Task: estimate the phonons alone in PBEsol, at 300 K result for BaAg (space group Cmcm).
Answer: electron mean free path at 300 K 7.5 nm

Q: What does phonons alone in PBEsol, at 300 K give for Th2CPo (space group R-3m)?
A: The electron mean free path at 300 K is 12.5 nm.

Q: What does phonons alone in PBEsol, at 300 K give for ZrZnIn2 (space group P4/mmm)?
A: The electron mean free path at 300 K is 20.2 nm.

Task: estimate the phonons alone in PBEsol, at 300 K result for Y2CI (space group P63/mmc).
Answer: electron mean free path at 300 K 5.3 nm

Q: What does phonons alone in PBEsol, at 300 K give for YbBi2 (space group Cmcm)?
A: The electron mean free path at 300 K is 8.5 nm.

Task: estimate the phonons alone in PBEsol, at 300 K result for Y3Ir3SiP2 (space group P-62m).
Answer: electron mean free path at 300 K 6.1 nm

Q: What does phonons alone in PBEsol, at 300 K give for Li4Be2GeSi (space group P-6m2)?
A: The electron mean free path at 300 K is 21.0 nm.

Q: What does phonons alone in PBEsol, at 300 K give for Hf2PbC (space group P63/mmc)?
A: The electron mean free path at 300 K is 9.2 nm.

Q: What does phonons alone in PBEsol, at 300 K give for Hf3ZnC2 (space group P-3m1)?
A: The electron mean free path at 300 K is 10.6 nm.

Q: What does phonons alone in PBEsol, at 300 K give for Li6TlSb (space group R-3m)?
A: The electron mean free path at 300 K is 7.2 nm.

Q: What does phonons alone in PBEsol, at 300 K give for NbBeB (space group P-6m2)?
A: The electron mean free path at 300 K is 40.3 nm.

Task: estimate the phonons alone in PBEsol, at 300 K result for NiAs-type PdSb.
Answer: electron mean free path at 300 K 7.7 nm

Task: estimate the phonons alone in PBEsol, at 300 K result for 1T-Ta2CS2 (space group P-3m1).
Answer: electron mean free path at 300 K 4.9 nm

Task: estimate the phonons alone in PBEsol, at 300 K result for ordered W0.25Mo0.75C (space group P-6m2).
Answer: electron mean free path at 300 K 22.9 nm

Q: What does phonons alone in PBEsol, at 300 K give for LiMg2Pt2 (space group Immm)?
A: The electron mean free path at 300 K is 24.3 nm.